Calculated properties

r²SCAN run on PtMgO3 (R3c) finished: volume of the unit cell (hexagonal axes) = 315.0 Å³, number of formula units Z = 6